DFT results

compound	space group	case	functional	remark	result
Cd3ZnTe4	#121	at 300 K	r²SCAN+rVV10	-	median phonon mean free path for heat conduction 120 nm; median group velocity of heat-carrying phonons 1.7 km s⁻¹; thermal-conductivity-weighted median phonon lifetime 86 ps
HgAs2O6	#162	p-type carriers	HSE06 with spin–orbit coupling	-	thermoelectric power (TEP) at 600 K with doping of 1e+18 per cubic centimetre 795 μV K⁻¹; thermoelectric power (TEP) at 600 K with doping of 1e+19 per cubic centimetre 596 μV K⁻¹; thermoelectric power (TEP) at 600 K with doping of 1e+20 per cubic centimetre 398 μV K⁻¹; thermoelectric power (TEP) at 600 K with doping of 1e+21 per cubic centimetre 200 μV K⁻¹
ScZrN2	R-3m	-	DFT (r2SCAN)	-	Re ε_r at 633 nm wavelength -4.4; optical dielectric constant (imaginary part, 633 nm) 1.1
MgCdZnPbS4	#82	on the lattice of MgCdZnHgS4	hybrid DFT (HSE06)	-	calculated band gap 2.1 eV
GeSi7	#215	As-on-Ge substitution, in the growth that favours it most	r²SCAN with HSE06 band edges	-	defect formation enthalpy with the Fermi energy at midgap 0.26 eV
L10 NiFe	-	+0.75% uniaxial strain along [110]	DFT (r2SCAN)	without LO-TO splitting	top zone-centre optical mode 306 1/cm
Cs2ThBr8	#12	-	r²SCAN+rVV10	-	5p orbital population per Cs atom (occupied states) 6.0; occupied Cs 5p band centre relative to the VBM -7.03 eV; 6d orbital population per Th atom (occupied states) 2.1; 5f orbital population per Th atom (occupied states) 0.6; occupied Th 5f band centre relative to the VBM -1.07 eV; 4p orbital population per Br atom (occupied states) 5.3
Ge4Se3S	#2	at 300 K	r²SCAN+rVV10	-	phonon thermal conductivity (κ_ph) 4.0 W/m-K; phonon thermal conductivity of the isotopically pure crystal 4.1 W/m-K; lattice contribution to the thermal conductivity with 100 nm grains 2.8 W/m-K; phonon thermal diffusivity D_ph 2.3 mm²/s; constant-volume heat capacity 1.71 MJ/(m³ K); heat-capacity-weighted phonon–phonon linewidth in per cent of frequency 0.95
TlAgPaTe3	Cmcm	-	hybrid DFT (HSE06)	-	calculated band gap 1.9 eV
NaLi2AcP2	#164	-4.5% biaxial strain in the (0001) plane, other dimensions held	DFT (PBEsol)	-	calculated band gap 0.6 eV
Na3Cd2AuO6	#12	-	DFT (r2SCAN)	-	electric field gradient (EFG) V_zz at cadmium nuclei 7.76 ×10²¹ V/m²; cadmium electric field gradient (EFG) asymmetry parameter 0.26
Ca0.5Pb0.5TiO3–Sr0.5Ca0.5TiO3 heterointerface, coherently strained to (001)-oriented SrTiO3	-	-	a dielectric-dependent hybrid with spin–orbit coupling	-	valence-band offset (first layer minus the second layer) 1.246 eV; calculated band gap E_g of the first layer 2.259 eV; calculated band gap E_g of the second layer 3.636 eV
SrZnPF	#129	La-on-Sr substitution, in the growth that favours it most	r²SCAN with HSE06 band edges	further charges may be stable	E_f(q = +1, E_F = E_VBM) -0.99 eV; E_f(q = 0, E_F = E_VBM) 0.70 eV
BaSrRu2O8	R-3	-	DFT (r2SCAN)	-	E_f -1.7 eV/atom
Lu2O3	Ia-3	O vacancy	hybrid DFT (HSE06)	-	zero-phonon transition energy for hole capture by the q = +1 defect 2.80 eV; reorganization energy for hole capture by the q = +1 defect 1.00 eV; average phonon energy for hole capture in charge state +1 47 meV; lower-bound Huang-Rhys factor for capture of a hole by the defect with charge +1 21.5; classical hole capture barrier (q = +1) 0.80 eV; emission peak energy for radiative hole capture in charge state +1 1.80 eV
MnHfSe4	P2/m	at 300 K	r²SCAN+rVV10	-	cutoff frequency for 50% of the phonon heat transport in 100 nm grains 47 1/cm; cutoff frequency for 90% of the phonon heat transport in 100 nm grains 118 1/cm